DFT results

Formula; Space group; Method; Softest optical mode frequency at q = 0 (negative if unstable) [1/cm]
Y3CuSnS7; P63; PET-MAD-S 1.6 (machine-learned potential); 42.71